We ran GGA-PBEsol on SrMn2N3 (Cmcm) and found that its unit cell volume (24 atoms) is 323.3 Å³.
When La3PaO7 (Cmcm) is calculated with r2SCAN+rVV10, the unit cell volume is 716.3 Å³ and the number of atoms in the cell is 44.
When Hg4SSeTe2 (Cm) is calculated with Stillinger-Weber (force field), the unit cell volume (16 atoms) is 478.8 Å³ and the volume per atom is 29.93 Å³.
We ran r²SCAN on CsScSTe (R3m) and found that its unit cell volume (hexagonal axes, Z = 3) is 368.2 Å³.
We ran r²SCAN on In3AlAs3Sb (R3m) and found that its unit cell volume (hexagonal axes) is 688.0 Å³ and its number of formula units Z is 3.
We ran r²SCAN on TaTe (P-6m2) and found that its unit cell volume (Z = 1) is 42.78 Å³ and its volume per atom is 21.39 Å³.
When Pb2CdSn3Se6 (C2/m) is calculated with PET-MAD-S 1.6 (machine-learned potential), the unit cell volume (Z = 2) is 664.9 Å³.
When alpha-MnTe (P63/mmc) is calculated with LDA, the unit cell volume (Z = 2) is 73.15 Å³.